Computed values

ordered Ge0.5Si0.5O2 (P-42_1m), under uniaxial strain of +0.5% in the [001] direction by GGA-PBEsol => ε_s 12.4
SrMg2Ga2N4 (Cm) by r²SCAN => ε_s 15.9
Sr2CoTaO6 (Fm-3m) by r²SCAN => ε_s 20.7
InTeCl (Pm) by r²SCAN+rVV10 => ε_s 10.3
hexagonal BaBr2 (P-62m) by r²SCAN+rVV10 => ε_s 10.2
PbZr3Si4O16 (P-4m2) by r²SCAN+rVV10 => ε_s 12.2
Li2Pb2Te3 (R-3m) by r²SCAN => ε_s 109.0
low quartz (SiO2), -2% (0001) biaxial strain by GGA-PBEsol => ε_s 4.7; vs experiment: unstrained SiO2 (quartz, P3121): static permittivity = 4.6 (at 1 kHz)
MgSe (P63mc) by r²SCAN+D4 => ε_s 6.6
rock salt BaS, at a pressure of 1.5 GPa by DFT-LDA => ε_s 13.6; vs experiment: BaS (Fm-3m) at ambient pressure: static permittivity = 11.3
ordered Sn0.5Ge0.25Si0.25O2 (I-4) by GGA-PBEsol => ε_s 18.8
2H-WSe2, +1% biaxial strain parallel to (0001), zero out-of-plane strain by PBE+D3(BJ) => ε_s 13.3; vs experiment: unstrained WSe2 (P63/mmc): static permittivity = 16 (in the basal plane)
KSbTe2 (Fdd2) by r²SCAN+rVV10 => ε_s 23.6
LaH2F (P6/mmm), under uniaxial strain of -1% in the [11-20] direction by r²SCAN => ε_s 13.2
Cu2Te (Fm-3m) by HSE => ε_s 23.1
rock salt ZnO (Fm-3m) by GGA-PBE => ε_s 30.3; vs experiment: ZnO (wurtzite, P63mc): static permittivity = 8.5 (averaged)
K2Se5 (Cmcm) by r²SCAN+rVV10 => ε_s 23.2
LiSrAs (P-6m2) by r²SCAN => ε_s 17.7
ScYO3 (Cm) by r²SCAN => ε_s 34.9; vs experiment: ScYO3 (amorphous): static permittivity = 17 (film)
ordered Hf0.75Ti0.25O2 (I-42m) by GGA-PBEsol => ε_s 47.6
SrH2 (Fm-3m) by GGA-PBE => ε_s 9.6
Pb2SnF6 (P2/c) by r²SCAN+rVV10 => ε_s 27.5
NiSiS (Pca2_1) by r²SCAN => ε_s 25.6
Na3SbS4 (I-43m), under uniaxial strain of -1% in the [111] direction by GGA-PBEsol => ε_s 13.2